First-principles data

WSe<sub>3</sub> (tungsten selenide) (space group P6/mmm) was studied in DFT-PBE, where its unit cell volume (Z = 3) equals 395.7 Å³ and its volume per atom equals 32.98 Å³.
Within DFT-PBE, CsBi intermetallic (space group P4<sub>1</sub>) is found to have a unit cell volume (8 atoms) of 493.0 Å³.
CsCl-type SmTe was studied in DFT-HSE06, where its volume of the unit cell (2 atoms) equals 56.16 Å³.
C<sub>7</sub>H<sub>10</sub>O<sub>5</sub> (space group P2<sub>1</sub>) was studied in HSE06+D3(BJ), where its volume of the unit cell equals 398.1 Å³ and its number of formula units Z equals 2.